{"formula": "Sr5Te4Se", "sg": "I4/mmm, no. 139", "xc": "r2SCAN with spin–orbit coupling", "intrinsic electrical conductivity in the a direction divided by the relaxation time at 900 K [×10¹⁸ per Ω m s]": 6.5e-05, "ratio of c-axis electrical conductivity to relaxation time at 900 K without doping [×10¹⁸ per Ω m s]": 4.3e-05}